Compound & Space group & Case & Method & Directionally averaged κL at 300 K from the r2SCAN phonon BTE with one element's mass altered [W m⁻¹ K⁻¹] & Maximum directional κL at 300 K from the r2SCAN phonon Boltzmann transport equation with one element's mass modified [W m⁻¹ K⁻¹] & Smallest principal component of the lattice thermal conductivity tensor at 300 K from the Boltzmann transport equation with r²SCAN and a modified mass for one element [W m⁻¹ K⁻¹] & Lattice thermal conductivity anisotropy κ_max/κ_min at 300 K with one element's mass changed (BTE, r2SCAN) & κ_lat (avg., isotopically pure, 300 K, r2SCAN-BTE, mass of one element modified) [W m⁻¹ K⁻¹] & Mean relative phonon linewidth at 300 K (BTE, r2SCAN, one element's mass changed) [%] \\
\hline
Cu₂CdGeTeS₃ & Cm, monoclinic & temperature: 300, mass of: Cd, mass: 65.4 & Boltzmann equation in r²SCAN, with Cd's mass set to 65.4 & 3.93 & 4.07 & 3.68 & 1.11 & 3.96 & 3.38 \\